First-principles data

compound & symmetry & theory & remark & result \\
\hline
yttrium magnesium palladium silicide Y$_3$Mg$_3$PdSi$_2$ & No. 189 & DFT-r2SCAN & - & field gradient Vzz (Pd) 6.43 ×10²¹ V/m²; field gradient's asymmetry (Pd) 0.00; quadrupole coupling size (Pd) 103 MHz; highest NQR line (Pd) 30.8 MHz; field gradient Vzz (Si) -1.74 ×10²¹ V/m²; field gradient's asymmetry (Si) 0.00 \\
Zn$_2$VIO$_7$ & No. 7 & DFT-r2SCAN & signs depend on the cell's orientation & second-harmonic coefficient (d32) 3.57 pm/V; second-harmonic coefficient (d11) 1.63 pm/V; second-harmonic coefficient (d12) -1.38 pm/V; second-harmonic coefficient (d13) 1.26 pm/V; second-harmonic coefficient (d31) 0.76 pm/V; second-harmonic coefficient (d33) 0.23 pm/V \\
sodium uranium oxide Na$_3$U$_4$O$_{12}$ & No. 148 & r²SCAN+U & - & field gradient Vzz (Na) 1.93 ×10²¹ V/m²; field gradient's asymmetry (Na) 0.13; quadrupole coupling size (Na) 4.84 MHz; highest NQR line (Na) 2.43 MHz \\
Ta2NiSe7 & C2/m & r²SCAN+SOC & The undoped crystal's own electrons and holes change the coefficient by 10 μV/K or more up to 10²⁰ per cm³ at 300 K, up to 10²¹ at 600 K and up to 10²¹ at 900 K, and the second set's often at heavier doping and lower temperature too. Those values, of which some even have their sign reversed, hang on the overlap, and on giving electrons and holes the same relaxation time. r2SCAN can close a real gap. HSE06 gives these bands no gap & undoped conductivity over relaxation time (300 K) 19 ×10¹⁸ per Ω m s; undoped conductivity over relaxation time (600 K) 20 ×10¹⁸ per Ω m s; undoped conductivity over relaxation time (900 K) 22 ×10¹⁸ per Ω m s \\